Calculated properties

compound; space group; theory; R at λ = 450 nm [%]; R at λ = 550 nm [%]; R at λ = 633 nm [%]; R at λ = 650 nm [%]
AgMnS2; P63/mmc; r2SCAN; 34; 31; 27; 27
Hf2ZrS; Cmcm; r2SCAN; 48; 55; 57; 58
Ba2CaPd3Sb4; P-4m2; r²SCAN+rVV10; 34; 32; 35; 37
ZrPdZn2; Cmcm; r2SCAN; 54; 57; 53; 53